Compound, Space group, Theory, Result
Au4Pb4Bi3Sb, "P-43m, No. 215", AM05, volume of the unit cell 330.1 Å³; number of formula units Z 1; volume per atom 27.51 Å³
BaPbRu2O6, "Imm2, No. 44", DFT-PBE, volume of the unit cell (Z = 2) 259.0 Å³; volume per atom 12.95 Å³
Cs2NaAlCl6, "Fm-3m, No. 225", PBE+D3(BJ), volume of the unit cell 1080 Å³; number of formula units Z 4; volume per atom 27.00 Å³
Ga2AlP3, "Cm, No. 8", PBEsol+D3, volume of the unit cell 487.2 Å³; number of atoms in the cell 24